First-principles data

formula	space group	method	result
Mg$_{2}$NiAu	Fm-3m	PET-OMat-S (machine-learned potential)	unit cell volume 255.4 Å³; number of atoms in the cell 16
NdCoSi$_{3}$	I4mm	PBEsol	unit cell volume (Z = 2) 156.0 Å³; volume per atom 15.60 Å³
PbZnS$_{2}$	P3m1	LDA	unit cell volume 98.13 Å³; number of atoms in the cell 4
InAsSSe2	P3m1	rev-vdW-DF2	unit cell volume (Z = 1) 117.5 Å³; volume per atom 23.49 Å³